Calculated properties

| Formula | Space group | Method | Unit cell volume (hexagonal axes, 30 atoms) [Å³] |
|---|---|---|---|
| Hg$_4$MgSeTe$_4$ | R3m | N12 | 1013 |